compound  symmetry  system  functional  result
PdCrSnO6  P42nm  at 600 K  DFT (r2SCAN)  lattice component of thermal conductivity (κl) 7.9 W/mK; lattice thermal conductivity κ_pure of isotopically pure material 8.0 W/mK; lattice thermal conductivity κL for 100 nm grains 5.9 W/mK; lattice contribution to the thermal diffusivity 2.2 mm²/s; isochoric volumetric heat capacity 3.53 MJ/(m³ K); heat-capacity-weighted anharmonic linewidth-to-frequency ratio in percent 2.4
MnFeSe2  P-4m2  at 300 K  r2SCAN+rVV10  lattice component of thermal conductivity (κl) 8.0 W/mK; lattice thermal conductivity κ_pure of isotopically pure material 8.1 W/mK; lattice thermal conductivity κL for 100 nm grains 4.8 W/mK; lattice contribution to the thermal diffusivity 4.5 mm²/s; isochoric volumetric heat capacity 1.77 MJ/(m³ K); heat-capacity-weighted anharmonic linewidth-to-frequency ratio in percent 1.0
RhAsS  Pca21  at 300 K  DFT (r2SCAN)  lattice component of thermal conductivity (κl) 28 W/mK; lattice thermal conductivity κ_pure of isotopically pure material 28 W/mK; lattice thermal conductivity κL for 100 nm grains 13 W/mK; lattice contribution to the thermal diffusivity 13 mm²/s; isochoric volumetric heat capacity 2.23 MJ/(m³ K); heat-capacity-weighted anharmonic linewidth-to-frequency ratio in percent 0.25
ErCsSiS4  #19  at a temperature of 300 K  r2SCAN+rVV10  lattice component of thermal conductivity (κl) 1.0 W/mK; lattice thermal conductivity κ_pure of isotopically pure material 1.0 W/mK; lattice thermal conductivity κL for 100 nm grains 0.85 W/mK; lattice contribution to the thermal diffusivity 0.72 mm²/s; isochoric volumetric heat capacity 1.41 MJ/(m³ K); heat-capacity-weighted anharmonic linewidth-to-frequency ratio in percent 2.2
Sr2AgBiO6  P21/c  at 300 K  DFT (r2SCAN)  κL,a 5.3 W/mK; lattice thermal conductivity κl in the b direction 4.8 W/mK; lattice thermal conductivity κl in the c direction 4.0 W/mK
zinc manganese selenide (ZnMnSe2)  #156  at a temperature of 300 K  DFT (r2SCAN)  κL,a 11 W/mK; lattice thermal conductivity κl in the b direction 11 W/mK; lattice thermal conductivity κl in the c direction 10 W/mK
SnGeMoO6  #102  at a temperature of 300 K  DFT (r2SCAN)  κL,a 11 W/mK; lattice thermal conductivity κl in the b direction 11 W/mK; lattice thermal conductivity κl in the c direction 11 W/mK
CaAg2V4O12  P4/nbm  at 300 K  DFT (r2SCAN)  lattice component of thermal conductivity (κl) 1.7 W/mK; lattice thermal conductivity κ_pure of isotopically pure material 1.7 W/mK; lattice thermal conductivity κL for 100 nm grains 1.5 W/mK; lattice contribution to the thermal diffusivity 0.76 mm²/s; isochoric volumetric heat capacity 2.23 MJ/(m³ K); heat-capacity-weighted anharmonic linewidth-to-frequency ratio in percent 3.4
PdFeSbO6  #163  at a temperature of 600 K  r2SCAN+U  lattice component of thermal conductivity (κl) 5.9 W/mK; lattice thermal conductivity κ_pure of isotopically pure material 5.9 W/mK; lattice thermal conductivity κL for 100 nm grains 4.6 W/mK; lattice contribution to the thermal diffusivity 1.7 mm²/s; isochoric volumetric heat capacity 3.49 MJ/(m³ K); heat-capacity-weighted anharmonic linewidth-to-frequency ratio in percent 2.0
lithium magnesium aluminum hydride (LiMgAlH6)  #150  at a temperature of 600 K  DFT (r2SCAN)  lattice component of thermal conductivity (κl) 4.9 W/mK; lattice thermal conductivity κ_pure of isotopically pure material 4.9 W/mK; lattice thermal conductivity κL for 100 nm grains 3.9 W/mK; lattice contribution to the thermal diffusivity 1.5 mm²/s; isochoric volumetric heat capacity 3.34 MJ/(m³ K); heat-capacity-weighted anharmonic linewidth-to-frequency ratio in percent 4.9
K2CuNbSe4  Fddd  at 300 K  r2SCAN+rVV10  κL,a 1.1 W/mK; lattice thermal conductivity κl in the b direction 0.53 W/mK; lattice thermal conductivity κl in the c direction 0.37 W/mK
BaAsSe3  P21/c  at 300 K  r2SCAN+rVV10  κL,a 0.85 W/mK; lattice thermal conductivity κl in the b direction 0.80 W/mK; lattice thermal conductivity κl in the c direction 1.1 W/mK